| crystal | space group | theory | result |
|---|---|---|---|
| HfSi<sub>2</sub>C<sub>3</sub> | Cmc2<sub>1</sub> | GGA-PBEsol | conventional cell volume (Z = 4) 281.6 Å³ |
| Ti<sub>6</sub>NbAlC<sub>4</sub> | P-6m2 | HSE | volume of the unit cell 152.0 Å³; number of atoms in the cell 12 |
| NaPtPb<sub>2</sub> | Cmcm | r²SCAN | unit-cell volume 398.7 Å³; number of formula units Z 4 |
| Hf<sub>3</sub>ZrSn<sub>4</sub>S<sub>16</sub> | P2/m | PET-MAD-S 1.6+D3(BJ) (machine-learned potential) | volume of the conventional unit cell 552.0 Å³; number of atoms in the cell 24 |
| tantalum(III) nitride | P-62m | GGA-PBEsol | cell volume (6 atoms) 67.26 Å³; volume per atom 11.21 Å³ |
| Cs<sub>2</sub>CuBiCl<sub>6</sub> | P4/mmm | GGA-PBE | unit-cell volume 314.6 Å³; number of formula units Z 1 |
| LuTi<sub>2</sub>Al<sub>4</sub> | I4/mmm | r²SCAN | volume of the unit cell 249.9 Å³; number of formula units Z 2 |
| Sc<sub>3</sub>RuIr<sub>2</sub>P<sub>3</sub> | Amm2 | LDA | volume of the conventional unit cell 260.9 Å³; number of formula units Z 2; volume per atom 14.50 Å³ |